First-principles data

DFT-PBEsol run on SrZn2Te3 in P-3m1, #164 finished: unit cell volume = 161.0 Å³, number of formula units Z = 1, volume per atom = 26.83 Å³
r2SCAN+rVV10 run on SiO2 in I-42d finished: unit cell volume = 172.7 Å³, number of atoms in the cell = 12
DFT-r2SCAN run on BiSbO4 in P21/c, #14 finished: unit cell volume = 323.0 Å³, number of formula units Z = 4
bond-order (force field) run on Cd2SeTe in P3m1 finished: unit cell volume = 490.8 Å³, number of atoms in the cell = 16